formula  symmetry  theory  remark  result
TaVSn  Imma, No. 74  MACE-MPA-0 (machine-learned potential)  without LO-TO splitting  highest optical phonon frequency at Γ 317 cm-1
La2GeI2  R-3m, No. 166  r2SCAN+SOC  The undoped crystal's own electrons and holes change the coefficient by 10 μV/K or more up to 10¹⁹ per cm³ at 600 K and up to 10²⁰ at 900 K, and the second set's often at heavier doping and lower temperature too. Those values, of which some even have their sign reversed, hang on the gap, and on giving electrons and holes the same relaxation time. r2SCAN usually makes a gap too narrow. HSE06 gives these bands a gap of 0.60 eV  a-axis electrical conductivity per relaxation time σ/τ of the undoped material at 300 K 0.00031 ×10¹⁸ per Ω m s; a-axis electrical conductivity per relaxation time σ/τ of the undoped material at 600 K 0.18 ×10¹⁸ per Ω m s; a-axis electrical conductivity per relaxation time σ/τ of the undoped material at 900 K 1.8 ×10¹⁸ per Ω m s; c-axis electrical conductivity per relaxation time σ/τ of the undoped material at 300 K 7.7e-06 ×10¹⁸ per Ω m s; c-axis electrical conductivity per relaxation time σ/τ of the undoped material at 600 K 0.0025 ×10¹⁸ per Ω m s; c-axis electrical conductivity per relaxation time σ/τ of the undoped material at 900 K 0.018 ×10¹⁸ per Ω m s